Calculated properties

orthorhombic intermetallic Y4IrGa3 (space group #25); DFT-r2SCAN; energy above hull: 36 meV/atom; cohesive energy: 4.79 eV/atom; states at Fermi level: 0.77 per eV per atom; unenhanced Sommerfeld coefficient: 14.48 mJ/(mol K²); density: 6.77 g/cm³; formation energy with spin-orbit coupling: -0.771 eV/atom
monoclinic nickel sulfide (Ni3S) (space group #12), applied [010]–[100] shear of +3.6%; PBEsol+DMFT; electronic heat capacity coefficient γ: 15.076 mJ/(mol K²)
FeAl6 (space group Cmcm); r²SCAN+DMFT at 600 K with a fixed double counting; magnetic ions' share of the states at the poorer edge of the gap by DMFT, taken as 0 if there is no gap or a wide band sets it: 0.00 %; electronic heat capacity coefficient by DMFT: 5.39 mJ/(mol K²)
tetragonal intermetallic TaMnPt2 (space group #123); DFT-r2SCAN; energy above hull: 103 meV/atom; cohesive energy: 6.26 eV/atom; states at Fermi level: 0.27 per eV per atom; unenhanced Sommerfeld coefficient: 2.52 mJ/(mol K²); density: 17.26 g/cm³; formation energy with spin-orbit coupling: -0.618 eV/atom
cubic rhodium (Rh) (space group #225); PBEsol+DMFT; electronic heat capacity coefficient γ: 3.691 mJ/(mol K²) [measured: Sommerfeld coefficient = 4.7 mJ/(mol K²) (fcc)]
orthorhombic ordered Ta1.5Nb1.5Ir (space group #25); DFT-r2SCAN; energy above hull: 0.0 meV/atom; cohesive energy: 7.69 eV/atom; states at Fermi level: 0.41 per eV per atom; unenhanced Sommerfeld coefficient: 3.88 mJ/(mol K²); density: 14.7 g/cm³; formation energy with spin-orbit coupling: -0.536 eV/atom
tetragonal intermetallic VAu (space group #129), at p = 16 GPa; PBEsol+DMFT; electronic heat capacity coefficient γ: 13.472 mJ/(mol K²)
monoclinic indium antimonate (InSbO4) (space group #14); DFT-r2SCAN; isochoric heat capacity (50 K): 15.0 J/(mol K); isochoric heat capacity (100 K): 44.4 J/(mol K); isochoric heat capacity (200 K): 87.0 J/(mol K); isochoric heat capacity (298 K): 111.0 J/(mol K); isochoric heat capacity (600 K): 137.4 J/(mol K); isochoric heat capacity (1000 K): 145.2 J/(mol K)